With PBEsol, quasi-harmonic to first order, we obtain for ScTh2PSe4 in C2/c an α_L (directional mean, 300 K, PBEsol) of 10.1 10⁻⁶/K, a mean linear CTE (300–1000 K, PBEsol) of 10.4 10⁻⁶/K and an average Grüneisen parameter at 300 K (PBEsol) of 1.27.
Calculations on Cs2PbSnF6 in R3 with r2SCAN+rVV10 yield a D_calc of 5.47 g/cm³, an E_compound − E_competing phases of 51 meV/atom and an E_coh of 4.06 eV atom⁻¹.
With VASP (PBEsol with hybrid band edges), we obtain for ZnTe doped to 10^19.33 cm⁻³ with phosphorus and grown at 800 °C with the anion chemical potential a fraction 0.65 of the way from the anion-poor to the anion-rich limit a log10 of the hole concentration in cm⁻³ of 19.33, an E_A − E_V of 0.0447 eV, a log10(compensating charge concentration [cm^-3]) of 16.57 and a supersaturation in energy terms of 0.353 eV.
With PBEsol, we obtain for TlCd in P4/mmm a D_calc of 10.45 g/cm³, a mean nearest-neighbour distance of 3.270 Å, a cell parameter a of 3.331 Å, a lattice constant c of 4.535 Å and a ⟨d_NN⟩ (Tl site, 12-fold coordination) of 3.290 Å.